First-principles data

According to r²SCAN+rVV10, monoclinic RbLiHfSe<sub>3</sub> (#11) has a hole effective mass along the b axis of 0.50 m0, a hole effective mass along [101] of 0.65 m0 and a hole effective mass at 4° from [10−1] of 14 m0. At the r²SCAN+U level, triclinic CuNi<sub>2</sub>Ge<sub>4</sub>O<sub>12</sub> (#2) shows a CBM effective mass of 10.00 m0. According to r²SCAN, hexagonal GdPdHg (#189) has a Hg 5d orbital occupancy per atom of 9.9 and an occupied Hg 5d band centre relative to E<sub>F</sub> of -7.77 eV. At the PET-OMAD-S+D3(BJ) (machine-learned potential) level, rhombohedral PbBrI (#166) (-1% isotropic strain within the (0001) plane) shows a min. optical phonon freq. at Γ (imag. as negative) of 19.27 cm^-1. At the r²SCAN level, rhombohedral CdZn<sub>4</sub>Se<sub>5</sub> (#160) (at a temperature of 300 K) shows a κ<sub>lat</sub> (a axis) of 8.2 W m-1 K-1, a b-direction phonon thermal conductivity k<sub>ph</sub> of 8.2 W m-1 K-1 and a κ<sub>lat</sub> (c axis) of 5.5 W m-1 K-1. At the r²SCAN+rVV10 level, monoclinic C<sub>16</sub>H<sub>10</sub>ClN<sub>3</sub>O<sub>2</sub>Zn (#11) shows a maximum phonon frequency of 3240 cm^-1, a mean vibrational frequency of 1039 cm^-1, a first-moment Debye temperature of 1993 K, a largest gap in the phonon spectrum of 1541 cm^-1, a ZPE of 193.2 meV atom⁻¹ and a constant-volume specific heat capacity at 298 K of 0.858 kJ/(kg K). According to r²SCAN, cubic Pd<sub>3</sub>Pb (#221) has a Pd 4d orbital occupancy per atom of 9.4, an occupied Pd 4d band centre relative to E<sub>F</sub> of -2.38 eV, a Pb 6s orbital occupancy per atom of 1.6, an occupied Pb 6s band centre relative to E<sub>F</sub> of -8.52 eV, a Pb 6p orbital occupancy per atom of 2.3 and an occupied Pb 6p band centre relative to E<sub>F</sub> of -3.86 eV. According to r²SCAN+rVV10 shifted to the HSE06 gap, monoclinic La<sub>2</sub>CdCl<sub>8</sub> (#12) has an energy at which direct absorption first reaches 1 per micrometre of 5.35 eV, a theoretical onset energy in excess of the band gap E<sub>g</sub> of 0.18 eV, an energy at which direct absorption first reaches 10 per micrometre of 5.63 eV, a coefficient of direct absorption for 589 nm light of 0.00 per μm and a η<sub>max</sub> of an ideal 0.5 μm thick solar cell (direct transitions only) of 0.0 %. At the r²SCAN+rVV10 level, tetragonal AgCd<sub>2</sub>AlSe<sub>4</sub> (#121) (remark: without LO-TO splitting) shows a top zone-centre optical mode of 353 cm^-1. According to r²SCAN+rVV10, BaGaAlTe4 (P4/nbm) has a m<sub>e</sub>* (∥ ab) of 0.29 m0 and an electron effective mass along c of 0.26 m0. According to PBEsol, cubic Fr<sub>2</sub>AgBiCl<sub>6</sub> (#225) has an isotropic Poisson ratio (VRH) of 0.346, a polycrystalline longitudinal elastic wave velocity v<sub>l</sub> of 2.880 km/s, a polycrystalline transverse sound velocity of 1.399 km/s and a Debye temperature (elastic) of 149.4 K. At the HSE06 + SOC level, electrons in rock-salt PbTe (Fm-3m) shows a thermoelectric power at 600 K and a carrier density of 1e+18 cm⁻³ of -125 uV/K, a thermoelectric power at 600 K and a carrier density of 1e+19 cm⁻³ of -177 uV/K and a thermoelectric power at 600 K and a carrier density of 1e+20 cm⁻³ of -82 uV/K. At the r²SCAN level, rhombohedral Na<sub>2</sub>ThTeO<sub>6</sub> (#148) shows an atomic volume of 13.7 Å3/atom. At the mTASK level, monoclinic LiNaBi<sub>2</sub>Se<sub>4</sub> (#10) shows a theoretical energy band gap of 2.27 eV. At the r²SCAN level, rhombohedral MgZrAs<sub>2</sub> (#166) shows a formation energy from the elements of -0.98 eV atom⁻¹. At the HSEsol level, the (10-10) surface of Y3Se2 (R-3c) (7.9 Å film) shows a workfunction of 3.08 eV.